Computed values

compound  space group  case  method  remark  conduction-band effective mass [m0]
C17H9F4N  P-1  -  r2SCAN+rVV10  -  16.00
Na4HoSc3Se8  R-3m  -  r2SCAN  -  0.81
CdAs  Pbca  -  r2SCAN  -  0.24
AgCu5Cl12  P-1  -  r2SCAN+rVV10  -  5.40
Rb2TiCl2Br4  C2/m  -  mTASK  doubtful  4.88
C9H10N3O9Sm  P-1  -  r2SCAN+rVV10  -  7.20
Zn2HgP6F6  C2/m  -  LDA  -  0.25
SrPtCl6  R-3m  on the lattice of SrPtBr6  optB88-vdW  doubtful  0.62
CeUO4  R-3m  -  r2SCAN+U  -  3.00
Ba2Cu2Cd2Te5  P1  -  r2SCAN  -  0.38
KNaTl2Cl8  I-4  -1% uniaxial strain along [100]  PBEsol+D3(BJ)  -  0.54
C2H8IN  C2/m  at 4.5 GPa  LDA  -  0.63
RbKMnBr4  P21/m  -  r2SCAN+U+rVV10  -  0.45
Na2SrPaS4  I-4m2  -  r2SCAN+rVV10  -  0.81
Li14Mn2S9  P-3  -  r2SCAN  -  1.20
InAlPAs  Pmm2  at 3 GPa  PBEsol  -  0.29